{"formula": "potassium azide (001) [I4/mcm]/strontium orthotitanate (001) [I4/mmm] junction", "xc": "r²SCAN+rVV10 with HSE06 band edges", "valence band offset E_v(KN₃) − E_v(Sr₂TiO₄) [eV]": -1.01, "conduction band offset E_c(KN₃) − E_c(Sr₂TiO₄) [eV]": 0.97}